DFT results

orthorhombic tridymite (SiO2) (C2221); non-SCC DFTB (tight binding); unit cell volume: 333.7 Å³; number of atoms in the cell: 24
monoclinic LaYSc₂Ge₂O₁₀ (C2); MACE-MPA-0 (machine-learned potential); unit cell volume: 429.6 Å³; number of formula units Z: 2